MACE-MPA-0 (machine-learned potential) gives Fe2CoNi intermetallic (P-6m2) a volume of the unit cell (4 atoms) of 46.59 Å³.
DFT (LDA) predicts that AlIn7Te2Se3S3 (P3m1) has a unit cell volume (16 atoms) of 443.9 Å³.
DFT (PBE) gives Fe7Co4Pd3 intermetallic (P4/mmm) a conventional cell volume (14 atoms) of 175.9 Å³.
DFT (r2SCAN) gives La2CoPdN (lanthanum cobalt palladium nitride) (P4/mmm) a conventional cell volume of 99.15 Å³ and a number of atoms in the cell of 5.
PET-OMAD-S (machine-learned potential) gives YSc2N3 (yttrium scandium nitride) (Immm) a unit-cell volume of 146.6 Å³ and a number of atoms in the cell of 12.
DFT (r2SCAN) predicts that PbMg2H6 (P4/mmm) has a unit cell volume (Z = 1) of 114.4 Å³ and a volume per atom of 12.71 Å³.
DFT (r2SCAN) predicts that Lu4Ir2N (lutetium iridium nitride) (Fd-3m) has a conventional cell volume of 2063 Å³ and a number of formula units Z of 16.
DFT (r2SCAN) gives KLa2NbO6 (potassium lanthanum niobium oxide) (R3) a cell volume V (hexagonal axes, 30 atoms) of 485.1 Å³.
EAM (force field) predicts that Fe2CoPt3Ni2 (R3m) has a unit-cell volume (hexagonal axes) of 301.0 Å³ and a number of formula units Z of 3.
DFT (LDA) predicts that GaAlAs2 (Pmm2) has a unit cell volume (12 atoms) of 268.3 Å³.
PET-OMat-S (machine-learned potential) predicts that spinel ZnCr2Se4 has a volume of the conventional unit cell (56 atoms) of 1189 Å³ and a volume per atom of 21.23 Å³.
r²SCAN+rVV10 predicts that Rb2Hg2SnTe4 (C2/m) has a volume of the conventional unit cell (18 atoms) of 639.0 Å³.
DFT (PBE) gives beta1-Cu3Al a unit cell volume (16 atoms) of 200.9 Å³.
DFT (r2SCAN) predicts that RbMnFeS3 (rubidium manganese iron sulfide) (Ama2) has a unit-cell volume of 599.0 Å³ and a number of formula units Z of 4.
DFT (r2SCAN) gives LiHg2TlSe2S2 (C2) a cell volume V (16 atoms) of 425.2 Å³.
DFT (PBE) predicts that B20 CoSi (P213) has a cell volume of 87.59 Å³, a number of atoms in the cell of 8 and a volume per atom of 10.95 Å³.
DFT (r2SCAN) gives Ca2Cd4Zn3Ga intermetallic (P-4m2) a unit cell volume (Z = 1) of 221.1 Å³ and a volume per atom of 22.11 Å³.
DFT (r2SCAN) gives Ca2Rh2Al (Immm) a unit-cell volume (Z = 2) of 204.3 Å³.
DFT (PBEsol) gives Sn2CSi (R3m) a unit cell volume (hexagonal axes) of 457.1 Å³, a number of atoms in the cell of 24 and a volume per atom of 19.04 Å³.
DFT (r2SCAN) predicts that orthorhombic Y2TiO5 (Pnma) has a cell volume (Z = 4) of 428.8 Å³ and a volume per atom of 13.40 Å³.
DFT (PBEsol) gives Pd2ZnIn2 intermetallic (P4/mbm) a volume of the unit cell of 176.5 Å³ and a number of atoms in the cell of 10.
DFT (PBEsol) predicts that Ba2ZnHgO4 (P2/m) has a cell volume V (8 atoms) of 180.7 Å³.
DFT (r2SCAN) predicts that Cd3Zn2SeSTe3 (Cm) has a unit cell volume of 578.4 Å³, a number of formula units Z of 2 and a volume per atom of 28.92 Å³.
DFT (PBEsol) gives BeAu (Pm-3m) a conventional cell volume (2 atoms) of 25.10 Å³ and a volume per atom of 12.55 Å³.
r²SCAN+rVV10+SOC gives GaB4As3PSb (P1) a conventional cell volume (Z = 1) of 155.1 Å³ and a volume per atom of 15.51 Å³.
DFT (r2SCAN) predicts that MnVO3 (manganese vanadium oxide) (Cmcm) has a conventional cell volume (Z = 12) of 622.2 Å³.
SCAN gives TeCl4 (C2/c) a volume of the unit cell (Z = 16) of 2474 Å³.
r²SCAN+D3 predicts that MnP-type RhGe has a unit cell volume of 118.8 Å³ and a number of formula units Z of 4.
HSEsol predicts that MoBr2Cl4 (P-1) has a volume of the unit cell (7 atoms) of 191.5 Å³.
DFT (LDA) predicts that LiTlSe (lithium thallium selenide) (P4/nmm) has a cell volume V of 132.0 Å³ and a number of atoms in the cell of 6.
DFT (r2SCAN) gives NaCoGeO4 (Cmc21) a cell volume of 260.7 Å³ and a number of atoms in the cell of 28.
SOGGA11 gives MgPdNiIn (F-43m) a unit cell volume (Z = 4) of 266.8 Å³ and a volume per atom of 16.67 Å³.